Compound  Symmetry  System  Theory  Result
polar orthorhombic zirconium oxide  -  -0.5% isotropic strain within the (010) plane  PET-OMat-S (machine-learned potential)  ΔE vs. the undeformed cell 0.642 meV atom⁻¹; ⟨σ<sub>∥</sub>⟩ (tension positive) -1.809 GPa
SiO2  P21/c  -2% biaxial strain in the (001) plane  DFT (PBEsol)  ΔE vs. the undeformed cell 1.344 meV atom⁻¹; ⟨σ<sub>∥</sub>⟩ (tension positive) -0.741 GPa
luzonite (Cu<sub>3</sub>AsS<sub>4</sub>)  -  under uniaxial strain of +3% in the [100] direction, other dimensions fixed  MACE-MPA-0 (machine-learned potential)  ΔE vs. the undeformed cell 4.149 meV atom⁻¹; tension-positive uniaxial stress 2.353 GPa
Cd5S2Se3  R3m  -1% biaxial strain in the (0001) plane  r2SCAN meta-GGA  ΔE vs. the undeformed cell 1.538 meV atom⁻¹; ⟨σ<sub>∥</sub>⟩ (tension positive) -0.907 GPa
body-centered cubic niobium metal  -  under uniaxial strain of -3% in the [001] direction, other dimensions fixed  GFN1-xTB (tight binding)  ΔE vs. the undeformed cell 6.328 meV atom⁻¹; tension-positive uniaxial stress -4.629 GPa
2H-copper(I) aluminate  -  under uniaxial strain of +2.4% in the [11-20] direction, other dimensions fixed  r2SCAN meta-GGA  ΔE vs. the undeformed cell 5.129 meV atom⁻¹; tension-positive uniaxial stress 7.104 GPa
hcp titanium  -  -0.5% axial strain in the [11-20] direction  GFN1-xTB (tight binding)  ΔE vs. the undeformed cell 0.089 meV atom⁻¹; tension-positive uniaxial stress -0.868 GPa
magnesium mercury zinc telluride MgHgZn<sub>2</sub>Te<sub>4</sub>  No. 38  +1% isotropic strain within the (010) plane  DFT (PBEsol)  ΔE vs. the undeformed cell 1.403 meV atom⁻¹; ⟨σ<sub>∥</sub>⟩ (tension positive) 0.783 GPa
CdHgSTe  P3m1  +0.5% biaxial strain in the (11-20) plane  DFT-LDA  ΔE vs. the undeformed cell 0.299 meV atom⁻¹; ⟨σ<sub>∥</sub>⟩ (tension positive) 0.347 GPa
GaIn<sub>5</sub>As<sub>3</sub>PSb<sub>2</sub>  No. 1  +2.4% isotropic strain within the (010) plane  DFT (PBEsol)  ΔE vs. the undeformed cell 6.948 meV atom⁻¹; ⟨σ<sub>∥</sub>⟩ (tension positive) 1.611 GPa
LaBi2O4Br  P4/mmm  +1.6% uniaxial strain along [100], other dimensions held  DFT (PBEsol)  ΔE vs. the undeformed cell 2.215 meV atom⁻¹; tension-positive uniaxial stress 2.435 GPa